At the r2SCAN+rVV10 level, P63/mmc BN(0001) on P3121 BaZnO2(10-10) shows an interfacial work of separation of 0.591 J/m2, a shortest nearest-neighbor distance across the interface of 1.52 angstrom and an interface dipole (ID) of 1.87 eV.
According to r2SCAN+rVV10, C2/m Sr2Ru3O10(110) on P-4m2 InGaSb2(100) [zincblende (110)] (remark: this method failed a lab check: work of separation) has an interfacial work of separation of 1.37 J/m2.
At the r2SCAN+rVV10 level, a LuMg(100)/ZrAl3(001) junction shows an interfacial work of separation of 2.72 J/m2, a shortest nearest-neighbor distance across the interface of 2.86 angstrom and a work function difference (LuMg minus ZrAl3) of -1.01 eV.
At the r2SCAN+rVV10 level, Ni(001) on SrHfO3(001) (orthorhombic perovskite structure) (remark: this method failed a lab check: a work of adhesion's change between two substrates) shows an interfacial work of separation of 1.79 J/m2, a min(W_sep, 2γ_metal) of 1.79 J/m2 and a contact angle (CA) of 113 °.
At the r2SCAN+rVV10 level, a ZnO(11-20)/CaO(100) junction, lattice match 2 shows an interfacial work of separation of 0.957 J/m2, a shortest nearest-neighbor distance across the interface of 2.00 angstrom and an interface dipole (ID) of 1.41 eV.
At the r2SCAN+rVV10 level, R-3m LaCuO2(01-12) on C2/m Al2O3(100) shows an interfacial work of separation of 0.857 J/m2, a shortest nearest-neighbor distance across the interface of 1.92 angstrom and an interface dipole (ID) of -0.911 eV.
At the r2SCAN+rVV10 level, F-43m GaN(110) on R-3c LaAlO3(10-14) shows an interfacial work of separation of 2.26 J/m2, a shortest nearest-neighbor distance across the interface of 1.86 angstrom and an interface dipole (ID) of 0.88 eV.
According to r2SCAN+rVV10, a Nb3Al2C(110)/AlInP2(100) [zincblende (110)] junction (remark: this method failed a lab check: work of separation) has an interfacial work of separation of 1.97 J/m2.
At the r2SCAN+rVV10 level, a TiSi2(001) (Cmcm)/hexagonal MoS2(0001) junction (remark: this method failed a lab check: work of separation) shows an interfacial work of separation of 0.577 J/m2.
At the r2SCAN+rVV10 level, P63/mmc Co(0001) on P63/mcm Ti5Si3(0001) shows an interfacial work of separation of 4.21 J/m2, a shortest nearest-neighbor distance across the interface of 2.27 angstrom and a work function difference (Co minus Ti5Si3) of 0.64 eV.
According to r2SCAN+rVV10, P42/nmc HgI2(001) on R-3c Al2O3(01-12) has an interfacial work of separation of 0.256 J/m2, a shortest nearest-neighbor distance across the interface of 3.06 angstrom and an interface dipole (ID) of -0.242 eV.
At the r2SCAN+rVV10 level, a ThNi2(10-11)/InS(100) junction (remark: this method failed a lab check: work of separation) shows an interfacial work of separation of 1.87 J/m2.
At the r2SCAN+rVV10 level, a WS2(0001)/TiO2(101) (P42/mnm) junction shows an interfacial work of separation of 0.37 J/m2, a shortest nearest-neighbor distance across the interface of 3.00 angstrom and an interface dipole (ID) of -0.22 eV.
According to r2SCAN+rVV10, a SnO2(110)/CdO(100) junction has an interfacial work of separation of 1.72 J/m2, a shortest nearest-neighbor distance across the interface of 2.06 angstrom and an interface dipole (ID) of 3.19 eV.
At the r2SCAN+rVV10 level, Im-3m Fe(110) on I4/mmm Mn2Au(110) shows an interfacial work of separation of 3.73 J/m2, a shortest nearest-neighbor distance across the interface of 2.57 angstrom and a work function difference (Fe minus Mn2Au) of 0.20 eV.
According to r2SCAN+rVV10, Fm-3m Na2S(111) on P42/mnm MgF2(100), fit 2 has an interfacial work of separation of 0.238 J/m2, a shortest nearest-neighbor distance across the interface of 2.29 angstrom and an interface dipole (ID) of -0.435 eV.
According to r2SCAN+rVV10, a CaF2(111)/ZrS2(0001) junction has an interfacial work of separation of 0.290 J/m2, a shortest nearest-neighbor distance across the interface of 3.24 angstrom and an interface dipole (ID) of 0.429 eV.
At the r2SCAN+rVV10 level, a SrY2O4(101)/AlP(110) junction shows an interfacial work of separation of 1.15 J/m2, a shortest nearest-neighbor distance across the interface of 1.75 angstrom and an interface dipole (ID) of -1.40 eV.
According to r2SCAN+rVV10, a WSe2(0001)/rhombohedral MoS2(0001) junction has an interfacial work of separation of 0.36 J/m2, a shortest nearest-neighbor distance across the interface of 3.65 angstrom and an interface dipole (ID) of -0.12 eV.
According to r2SCAN+rVV10, an Au(111)/TiN(100) junction, lattice match 2 has an interfacial work of separation of 1.62 J/m2, a shortest nearest-neighbor distance across the interface of 2.73 angstrom and a work function difference (Au minus TiN) of 2.36 eV.
According to r2SCAN+rVV10, TiN(001) bonded to wurtzite-structured GaN(11−20) (remark: this method failed its lab check) has an interfacial work of separation of 1.26 J/m2, a min(W_sep, 2γ_metal) of 1.26 J/m2 and a contact angle (CA) of 107 °.
According to r2SCAN+rVV10, Cu(111) bonded to Al-terminated 312 MAX-structured Ti3AlC2(0001) has an interfacial work of separation of 3.31 J/m2, a min(W_sep, 2γ_metal) of 3.31 J/m2, a contact angle (CA) of 38.4 ° and an interfacial distance of 2.09 angstrom.
At the r2SCAN+rVV10 level, a Cr2AlC(0001)/cubic TaN(100) junction shows an interfacial work of separation of 3.95 J/m2, a shortest nearest-neighbor distance across the interface of 2.18 angstrom and a work function difference (Cr2AlC minus TaN) of 1.69 eV.
At the r2SCAN+rVV10 level, a NbRh3(111)/ZrMo2(111) junction shows an interfacial work of separation of 5.33 J/m2, a shortest nearest-neighbor distance across the interface of 2.64 angstrom and a work function difference (NbRh3 minus ZrMo2) of 0.43 eV.